First-principles data

formula  space group  system  method  result
Zn2In2S5  R3m  at 300 K  r²SCAN+rVV10  median free path (heat carriers) 27 nm; median speed (heat carriers) 2.1 km/s; median lifetime (heat carriers) 13 ps
trigonal Nb-V-Mo compound NbVMo  P3m1, no. 156  -  hybrid DFT (HSE06)  lowest optical phonon at the zone centre (negative if imaginary) 196.8 cm⁻¹